- orthorhombic VMnC (P21212, no. 18): r²SCAN total magnetic moment per atom 0.6 μB per atom
- γ-indium sesquiselenide: r2SCAN+rVV10, without spin-orbit coupling, over all directions conduction-band effective mass 0.16 m₀ [experiment: In2Se3 (phase not stated): electron mass 0.24 m_e]
- monoclinic SnCd3Se4 (P2/c, no. 13): r²SCAN V/N 24 Å3/atom
- cubic MnPd2In (Fm-3m, no. 225), at 10 GPa: r²SCAN (remark: without LO-TO splitting) ω_max(Γ) 211 cm⁻¹
- rhombohedral Hf2GaO (R3m, no. 160): GGA-PBEsol frequency of the lowest Γ-point optical mode (negative values denote imaginary frequencies) 63.15 cm⁻¹
- Ti5Mo (Cmmm): r²SCAN (remark: without LO-TO splitting) ω_max(Γ) 258 cm⁻¹
- tetragonal YIrCuGe2 (I-4m2, no. 119): r²SCAN Y 4d partial density of states at the Fermi level per eV per Y atom 0.91, Ir 5d partial density of states at the Fermi level per eV per Ir atom 1.11, Cu 3d partial density of states at the Fermi level per eV per Cu atom 0.25, Ge 4s partial density of states at the Fermi level per eV per Ge atom 0.045, Ge 4p partial density of states at the Fermi level per eV per Ge atom 0.41
- CaGe3Se4 (R3m): r2SCAN+rVV10 density 4.93 g/cm³, energy relative to the most stable decomposition products 53 meV/atom, atomization energy per atom 3.86 eV per atom
- monoclinic GaAl2N2P (Cm, no. 8), +2.4% biaxial strain in the (100) plane: B3LYP computed minimum direct band gap 1.935 eV
- orthorhombic Mg3ZnGa2 (Ibam, no. 72): r²SCAN electronic density of states at the Fermi level N(EF) 0.30 per eV per atom
- monoclinic C16H6Cu2N16 (P21/c, no. 14): r2SCAN+rVV10 convex hull distance ΔE_hull 338 meV/atom, atomization energy per atom 5.32 eV per atom, density 1.97 g/cm³
- rhombohedral MgTi4V7O16 (R-3m, no. 166): r2SCAN+U density 4.47 g/cm³, energy relative to the most stable decomposition products 3 meV/atom
- tetragonal HoFe2Si2 (I4/mmm, no. 139): r²SCAN intermediate principal plasma energy normalized to the largest 0.73, solar absorptivity of a planar surface 47 %, visible light transmission (VLT) at 10 nm film thickness 32 %, plasmonic quality factor −ε1/ε2 at 633 nm 0.00, R(633 nm) 47 %, reflectance difference between polarizations at 633 nm 6 points
- anti-ReO3 tricopper nitride, Cd atom occupying a Cu lattice site, in equilibrium with the phases into which the crystal would decompose: r2SCAN with HSE06 band edges (remark: further charges may be stable) defect formation energy at the valence band maximum (q = -1) 2.04 eV
- Ca3Zn3Al (C2/m): r²SCAN volume-specific absorption cross-section σ_abs/V of a small sphere in H₂O (400–700 nm) 30 μm²/μm³, volume-specific absorption cross-section σ_abs/V of a small sphere in H₂O (700–1350 nm) 4.7 μm²/μm³
- tetragonal GeSi3 (P-4m2, no. 115), neutral Si vacancy (site 5 of 5), 48-atom cell: r²SCAN average outward displacement of the defect's nearest neighbors -0.069 angstrom, max. displacement of host atoms 0.097 angstrom
- glassy Ta–Hf–Al–O (13.5 at.% Ta, 12.5 at.% Hf, 6.1 at.% Al and 67.9 at.% O): r2SCAN+rVV10 (remark: a learned potential made the glass; this method failed its lab check; its conductivities tend to be low) Allen–Feldman κ at 100 K 0.367 W/(m·K), Allen–Feldman κ at 150 K 0.502 W/(m·K), Allen–Feldman κ at 200 K 0.605 W/(m·K), Allen–Feldman κ at 250 K 0.683 W/(m·K), Allen–Feldman κ at 400 K 0.817 W/(m·K), Allen–Feldman κ at 500 K 0.862 W/(m·K)
- orthorhombic BaSr3Sn2 (Pmc21, no. 26), hole carriers: r2SCAN with spin–orbit coupling (remark: The undoped crystal's own electrons and holes change the coefficient by 10 μV/K or more up to 10¹⁹ per cm³ at 600 K and up to 10²⁰ at 900 K, and the second set's often at heavier doping and lower temperature too. Those values, of which some even have their sign reversed, hang on the gap, and on giving electrons and holes the same relaxation time. r2SCAN usually makes a gap too narrow) highest power factor normalised by the relaxation time at 300 K 6.7 ×10¹⁰ W/(m K² s), highest power factor normalised by the relaxation time at 600 K 13 ×10¹⁰ W/(m K² s)
- LuInSe2 (Cm): HSE V/N 28 Å3/atom
- monoclinic SrCrF5 (C2/c, no. 15): r2SCAN+U elastic constant C44 36.9 GPa, elastic constant C55 52.4 GPa, elastic constant C66 16.1 GPa, elastic constant C15 55.5 GPa, elastic constant C25 -17.9 GPa, elastic constant C35 -26.7 GPa
- tetragonal Ca2HfIr4Ge3 (P-4m2, no. 115): r²SCAN ε′(633 nm) 2.6, Im(ε) at 633 nm 17
- BaSrHf3O8 (Cm): r²SCAN (remark: without LO-TO splitting) ω_max(Γ) 663 cm⁻¹
- monoclinic FrBrCl (C2/m, no. 12), at 2 GPa: r²SCAN ε(0) 8
- tetragonal Rh3Ni3Ru2Al8 (P4/mmm, no. 123), +1% biaxial strain in the (001) plane: v2-sregTM DOS within ~0.4 eV of EF 0.347 states/eV per atom